CSi2Sn in Pmn21
functional: MACE-MPA-0 (machine-learned potential)
unit cell volume: 146.3 Å³
number of atoms in the cell: 8

ZrSeTe in C2/m
functional: PBE+D3(BJ)
unit cell volume: 319.3 Å³
number of formula units Z: 4

BaI4O12Pd in P1
functional: HSE
unit cell volume: 314.8 Å³
number of formula units Z: 1

Li2Cr3(P2O7)2 in P-1
functional: r2SCAN+U
unit cell volume: 261.3 Å³
number of atoms in the cell: 23

CuFeMnO3 in P21/m
functional: r²SCAN
unit cell volume (12 atoms): 135.1 Å³
volume per atom: 11.26 Å³

Cd2Hg2SeS3 in Cm
functional: r²SCAN
unit cell volume: 426.7 Å³
number of formula units Z: 2
volume per atom: 26.67 Å³

ordered Mg0.75Zn0.25Pd3 in P4/mmm
functional: r²SCAN
unit cell volume: 240.3 Å³
number of atoms in the cell: 16

Be3Mn4Si3O12S in P-43n
functional: GGA-PBEsol
remark: not the ground state
unit cell volume (46 atoms): 561.1 Å³

La2O2Se in P-3m1
functional: r²SCAN
unit cell volume: 104.0 Å³
number of formula units Z: 1
volume per atom: 20.81 Å³

GePuRbSe4 in P-1
functional: r2SCAN+rVV10
unit cell volume (Z = 2): 416.4 Å³

CoGe2 in I4/mcm
functional: vdW-DF3-opt2
unit cell volume (12 atoms): 162.9 Å³

Cu3Ni in Pm-3m
functional: GGA-PBEsol
unit cell volume (4 atoms): 44.11 Å³

In3PdRh2 in P-3m1
functional: r²SCAN
unit cell volume: 201.4 Å³
number of formula units Z: 2

CHfOZr in R3m
functional: GGA-PBEsol
unit cell volume (hexagonal axes): 145.9 Å³
number of atoms in the cell: 12

MgSc2Se4 in I-42m
functional: LDA
unit cell volume: 379.3 Å³
number of formula units Z: 2

ordered Ta0.5Nb0.5P in Pc
functional: GGA-PBE
unit cell volume: 127.5 Å³
number of atoms in the cell: 8

Mo6TlTe8 in R-3
functional: r²SCAN
unit cell volume (hexagonal axes): 1183 Å³
number of atoms in the cell: 45

F2O2U in R-3m
functional: rVV10
unit cell volume (hexagonal axes): 233.6 Å³
number of atoms in the cell: 15

BeS in P42/mnm
functional: PET-OMAD-S (machine-learned potential)
unit cell volume: 118.7 Å³
number of atoms in the cell: 8

InPt8 in I4/mmm
functional: GGA-PBEsol
unit cell volume: 277.5 Å³
number of atoms in the cell: 18

ZnCu2SiS4 in Pmn21
functional: r²SCAN
unit cell volume: 286.6 Å³
number of formula units Z: 2

LuPd2Sc in Immm
functional: HSE
unit cell volume (Z = 2): 153.8 Å³

CdCu2SSe2SiTe in Cm
functional: GGA-PBEsol
unit cell volume: 356.1 Å³
number of atoms in the cell: 16

Au2Ga2La in P4/nmm
functional: r²SCAN
unit cell volume (Z = 2): 208.3 Å³